Computed values

At the r²SCAN level, Y2RuNiGe4 (yttrium ruthenium nickel germanide) [Amm2] shows a lowest zone-center optical phonon frequency (negative if imaginary) of 40.55 cm-1.
At the r²SCAN level, TaSnSi2CGe3 [Cm] shows a lowest zone-center optical phonon frequency (negative if imaginary) of 55.82 cm-1.
According to HSE06, Ga2GeSe [I-42d] (at 6 GPa) has a lowest zone-center optical phonon frequency (negative if imaginary) of 59.95 cm-1.
At the PBEsol level, perovskite calcium tin oxide shows a lowest zone-center optical phonon frequency (negative if imaginary) of 93.29 cm-1, a mean clamped-ion dielectric constant of 4.393 and an orientationally averaged refractive index in the long-wavelength limit of 2.096.
At the PET-OMat-S+D3(BJ) (machine-learned potential) level, Li4CaAs2 [R-3m] shows a lowest zone-center optical phonon frequency (negative if imaginary) of 108.0 cm-1, an orientation-averaged phonon thermal conductivity at room temperature of 3.603 W m-1 K-1, a κL perpendicular to c at room temperature of 4.016 W m-1 K-1, a κL along the c axis at room temperature of 2.779 W m-1 K-1 and a Tr(κL)/3 at room temperature with zero isotopic mass variance of 3.625 W m-1 K-1.
At the HSE06 level, VMn3 intermetallic [Pm-3m] shows a lowest zone-center optical phonon frequency (negative if imaginary) of 193.5 cm-1.
According to r²SCAN, YCuOSe [P4/nmm] (at 2.5 GPa) has a lowest zone-center optical phonon frequency (negative if imaginary) of 65.27 cm-1, a mean clamped-ion dielectric constant of 7.026 and an orientationally averaged refractive index in the long-wavelength limit of 2.651.
At the Stillinger-Weber (force field) level, Hg3SSe2 [P31m] shows a lowest zone-center optical phonon frequency (negative if imaginary) of 48.25 cm-1.
At the PBEsol level, SiGe9 [R3m] shows a lowest zone-center optical phonon frequency (negative if imaginary) of 45.51 cm-1.
At the r²SCAN level, YScZn4 [C2/m] (on the lattice of YScAg4) shows a lowest zone-center optical phonon frequency (negative if imaginary) of -58.03 cm-1.
When unstrained BeO (P63mc) is measured, the thermal conductivity is 220 W/(m K) and the thermal conductivity is 250 W/(m K) (substrate). When unstrained BeO (bromellite, P63mc) is measured, the thermal conductivity is 370 W/(m K) (in the basal plane). At the r²SCAN level, beryllia (BeO) [I4/m] (ε_biax = +1.5% in the (001) plane) shows a lowest zone-center optical phonon frequency (negative if imaginary) of 255.4 cm-1, an orientation-averaged phonon thermal conductivity at room temperature of 83.48 W m-1 K-1, a κL perpendicular to c at room temperature of 70.79 W m-1 K-1, a κL along the c axis at room temperature of 108.9 W m-1 K-1 and a Tr(κL)/3 at room temperature with zero isotopic mass variance of 83.71 W m-1 K-1.
At the r²SCAN level, YZrF6 (yttrium zirconium fluoride) [Fm-3m] (+1.5% [110] uniaxial strain, lateral dimensions fixed) shows a lowest zone-center optical phonon frequency (negative if imaginary) of 62.26 cm-1.
At the PBEsol level, delafossite ScCuO2 [R-3m] (ε_biax = +1% in the (11-20) plane) shows a lowest zone-center optical phonon frequency (negative if imaginary) of 135.0 cm-1.
At the PBEsol level, dipotassium pentafluoroaluminate (K2AlF5) [P4/mmm] shows a lowest zone-center optical phonon frequency (negative if imaginary) of 83.72 cm-1, a mean clamped-ion dielectric constant of 1.875, an orientationally averaged refractive index in the long-wavelength limit of 1.369 and a Δn (ne − no) of 0.026.
At the HSE06 level, CdSb2 (cadmium antimonide) [P4_32_12] shows a lowest zone-center optical phonon frequency (negative if imaginary) of 23.42 cm-1.
At the r²SCAN level, Mo3W3Pt2 intermetallic [R32] (in the Ta3Mo3Pt2 lattice) shows a lowest zone-center optical phonon frequency (negative if imaginary) of 75.42 cm-1.